Simulation summary

We ran DFT-r2SCAN on Nb5W2 (I4/mmm) and found that its cell volume V is 242.0 Å³ and its number of atoms in the cell is 14.